Simulation summary

Formula; Space group; Theory; Energy at which direct absorption first reaches 1 per micrometre [eV]; Calculated onset–gap separation (E_onset − E_gap) [eV]; Energy at which direct absorption first reaches 10 per micrometre [eV]; Direct contribution to the absorption coefficient at 589 nm [per μm]; Limiting efficiency of a 0.5-micrometre-thick solar cell based on the direct absorption spectrum [%]
triclinic C4H8AgBF4S2; P-1; r2SCAN+rVV10 shifted to the HSE06 gap; 4.06; 0.01; 5.04; 0.00; 0.0
monoclinic Pb3Xe11F58P6; C2/m; r2SCAN+rVV10 shifted to the HSE06 gap; 4.48; 0.06; 4.61; 0.00; 0.0
GdO(IO3); Pca21; r2SCAN+rVV10 shifted to the HSE06 gap; 4.41; 0.47; 4.97; 0.00; 0.0
orthorhombic MnNiMg14O16; Pmmm; r2SCAN+U shifted to the HSE06 gap; 4.07; 0.06; 4.29; 0.00; 0.0